Calculated properties

At the DFT-r2SCAN level, rutile ruthenia (-0.5% equibiaxial strain in (110)) shows an out-of-plane strain normal to (110) of 0.253 %.